First-principles data

| Crystal | Space group | Theory | Result |
|---|---|---|---|
| PdPb | P6_3/mmc, no. 194 | DFT (r2SCAN) | cell volume V (4 atoms) 88.04 Å³ |
| NbCu | P2/m, no. 10 | DFT (r2SCAN) | volume of the unit cell (Z = 3) 88.74 Å³ |
| orthorhombic palladium diselenide | Pbca, no. 61 | DFT-PBEsol | cell volume 232.8 Å³; number of atoms in the cell 12 |
| InAu2Sb | R-3m, no. 166 | hybrid DFT (HSE06) | unit cell volume (hexagonal axes, Z = 3) 275.7 Å³ |